With HSE, we obtain for a missing Al atom in tetragonal ordered AlSb0.5As0.5 [P-4m2] (remark: further charges may be stable) a (+1/0) charge transition level above the VBM of 0.35 eV, a donor ionization energy (+1/0) of 1.03 eV, an acceptor ionization energy (0/-1) of 0.44 eV, a (0/-1) charge transition level below the CBM of 0.94 eV, a (-1/-2) charge transition level above the VBM of 1.07 eV and a (-1/-2) charge transition level below the CBM of 0.31 eV. With r2SCAN+rVV10, we obtain for triclinic ZnIn2Se3S [P1] (T/K = 300) an intragranular κ_lat along the a axis (grain size 100 nm) of 2.8 W m⁻¹ K⁻¹, an intragrain lattice thermal conductivity along b for a grain size of 100 nm of 2.8 W m⁻¹ K⁻¹ and a lattice thermal conductivity κL of an individual 100 nm crystallite along the c axis of 3.0 W m⁻¹ K⁻¹.